Computed values

When Pb2SnGeP4 in I-4 is calculated with DFT (r2SCAN), the cell volume V is 412.2 Å³, the number of formula units Z is 2 and the volume per atom is 25.76 Å³. When rhombohedral KNbO3 in R3m is calculated with MACE-MPA-0+D3(BJ) (machine-learned potential), the cell volume V (hexagonal axes) is 200.4 Å³ and the number of atoms in the cell is 15. When ThZrCl$_8$ in No. 5 is calculated with r2SCAN+rVV10, the cell volume V is 537.2 Å³ and the number of atoms in the cell is 20. When schafarzikite-type MnSb$_2$O$_4$ is calculated with r2SCAN+U, the cell volume V (28 atoms) is 461.4 Å³. When CdHf$_2$Mo in No. 123 is calculated with DFT (r2SCAN) (remark: doubtful), the cell volume V (Z = 1) is 79.00 Å³. We ran PBEsol+D3(BJ) on MgS$_2$ in No. 194 and found that its cell volume V is 117.7 Å³ and its number of formula units Z is 2. We ran DFT (r2SCAN) on Rb$_2$NbO$_2$F$_3$ in No. 62 and found that its cell volume V (32 atoms) is 556.2 Å³. We ran DFT (PBEsol) on hexagonal LaBr$_3$ in No. 176 and found that its cell volume V (Z = 2) is 242.1 Å³. We ran DFT (PBE) on Y(OH)$_3$ in No. 161 and found that its cell volume V (hexagonal axes, Z = 6) is 482.2 Å³. We ran DFT (r2SCAN) on ordered Hg$_{0.4}$Cd$_{0.6}$S$_{0.6}$Se$_{0.4}$ in No. 160 and found that its cell volume V (hexagonal axes, 30 atoms) is 812.6 Å³. We ran r2SCAN+D4 on L21 Pd$_2$MnSn and found that its cell volume V (16 atoms) is 258.4 Å³ and its volume per atom is 16.15 Å³. When Ca$_2$MoO$_4$ in No. 61 is calculated with hybrid DFT (HSE06), the cell volume V (28 atoms) is 366.0 Å³. When MoAl$_{15}$C$_8$ in No. 156 is calculated with DFT (r2SCAN), the cell volume V is 315.6 Å³ and the number of atoms in the cell is 24. We ran hybrid DFT (HSE06) on Sc$_5$Ag$_4$Sn in No. 123 and found that its cell volume V is 207.2 Å³, its number of atoms in the cell is 10 and its volume per atom is 20.72 Å³. When C$_6$H$_9$AsO$_6$ in No. 161 is calculated with r2SCAN+rVV10, the cell volume V (hexagonal axes, Z = 6) is 1317 Å³ and the volume per atom is 9.980 Å³. When Sm in No. 194 is calculated with DFT (r2SCAN), the cell volume V is 78.50 Å³, the number of atoms in the cell is 2 and the volume per atom is 39.25 Å³.